First-principles data

tetragonal lanthanum cobalt aluminum germanide (La2Co4AlGe3) (No. 115)
functional: DFT (r2SCAN)
La-site Vzz: 4.45 ×10²¹ V/m²
EFG asymmetry parameter η at the La site: 0.52
La quadrupolar coupling constant CQ (absolute value): 22.2 MHz
highest La NQR frequency: 4.62 MHz
Al-site Vzz: -2.11 ×10²¹ V/m²
EFG asymmetry parameter η at the Al site: 0.01

monoclinic Ag-Zn-Al compound AgZn3Al4 (No. 12)
functional: DFT (r2SCAN)
Ag-site Vzz: 3.19 ×10²¹ V/m²
EFG asymmetry parameter η at the Ag site: 0.07

orthorhombic strontium aluminum vanadium oxide (Sr2AlV11O22) (No. 38)
functional: r2SCAN+U
Al-site Vzz: 4.82 ×10²¹ V/m²
EFG asymmetry parameter η at the Al site: 0.13
Al quadrupolar coupling constant CQ (absolute value): 17.1 MHz
highest Al NQR frequency: 5.10 MHz

monoclinic C11H14BrNO3 (No. 4)
functional: r2SCAN+rVV10
N-site Vzz: -7.91 ×10²¹ V/m²
EFG asymmetry parameter η at the N site: 0.06
N quadrupolar coupling constant CQ (absolute value): 3.91 MHz
highest N NQR frequency: 2.99 MHz
Br-site Vzz: 72.7 ×10²¹ V/m²
EFG asymmetry parameter η at the Br site: 0.11

tetragonal Mg-Ni-Sn compound Mg2NiSn2 (No. 141)
functional: DFT (r2SCAN)
Mg-site Vzz: 0.80 ×10²¹ V/m²
EFG asymmetry parameter η at the Mg site: 0.38
Mg quadrupolar coupling constant CQ (absolute value): 3.83 MHz
highest Mg NQR frequency: 1.12 MHz
Ni-site Vzz: 0.99 ×10²¹ V/m²
EFG asymmetry parameter η at the Ni site: 0.00

rhombohedral potassium cerium tungsten oxide (K2CeW3O12) (No. 166)
functional: DFT (r2SCAN)
W-site Vzz: -20.8 ×10²¹ V/m²
EFG asymmetry parameter η at the W site: 0.70

tetragonal lanthanum iron boride (LaFe4B4) (No. 86)
functional: DFT (r2SCAN)
B-site Vzz: 1.10 ×10²¹ V/m²
EFG asymmetry parameter η at the B site: 0.35
B quadrupolar coupling constant CQ (absolute value): 1.08 MHz
highest B NQR frequency: 0.550 MHz

PtAuIn4 (P4/mmm)
functional: DFT (r2SCAN)
In-site Vzz: -4.63 ×10²¹ V/m²
EFG asymmetry parameter η at the In site: 0.84
In quadrupolar coupling constant CQ (absolute value): 86.4 MHz
highest In NQR frequency: 13.5 MHz

orthorhombic Mo-Pd-Cu compound MoPd4Cu (No. 47)
functional: DFT (r2SCAN)
Mo-site Vzz: 4.33 ×10²¹ V/m²
EFG asymmetry parameter η at the Mo site: 0.20
Mo quadrupolar coupling constant CQ (absolute value): 2.30 MHz
highest Mo NQR frequency: 0.685 MHz
Cu-site Vzz: 0.94 ×10²¹ V/m²
EFG asymmetry parameter η at the Cu site: 0.78

monoclinic GdNiB5O10 (No. 14)
functional: r2SCAN+U
Gd-site Vzz: -25.4 ×10²¹ V/m²
EFG asymmetry parameter η at the Gd site: 0.46
Gd quadrupolar coupling constant CQ (absolute value): 779 MHz
highest Gd NQR frequency: 403 MHz
Ni-site Vzz: 4.22 ×10²¹ V/m²
EFG asymmetry parameter η at the Ni site: 0.54

monoclinic rubidium mercury chloride (RbHgCl3) (No. 12)
functional: r2SCAN+rVV10
Rb-site Vzz: -1.51 ×10²¹ V/m²
EFG asymmetry parameter η at the Rb site: 0.77
Rb quadrupolar coupling constant CQ (absolute value): 4.88 MHz
highest Rb NQR frequency: 2.67 MHz

hexagonal EuZnPH (No. 186)
functional: DFT (r2SCAN)
Eu-site Vzz: -1.32 ×10²¹ V/m²
EFG asymmetry parameter η at the Eu site: 0.00
Eu quadrupolar coupling constant CQ (absolute value): 28.9 MHz
highest Eu NQR frequency: 8.66 MHz
Zn-site Vzz: -0.53 ×10²¹ V/m²
EFG asymmetry parameter η at the Zn site: 0.00

monoclinic Zr-Fe-Ga compound Zr3Fe2Ga4 (No. 12)
functional: DFT (r2SCAN)
Fe-site Vzz: 7.10 ×10²¹ V/m²
EFG asymmetry parameter η at the Fe site: 0.40

PtGe13Si17P (Pm)
functional: DFT (r2SCAN)
P-site Vzz: -5.32 ×10²¹ V/m²
EFG asymmetry parameter η at the P site: 0.34

orthorhombic yttrium gold selenide (Y2AuSe) (No. 63)
functional: DFT (r2SCAN)
Se-site Vzz: 3.48 ×10²¹ V/m²
EFG asymmetry parameter η at the Se site: 0.38

monoclinic scandium titanium selenide (ScTi4Se8) (No. 5)
functional: DFT (r2SCAN)
Sc-site Vzz: -0.22 ×10²¹ V/m²
EFG asymmetry parameter η at the Sc site: 0.03
Sc quadrupolar coupling constant CQ (absolute value): 1.19 MHz
highest Sc NQR frequency: 0.254 MHz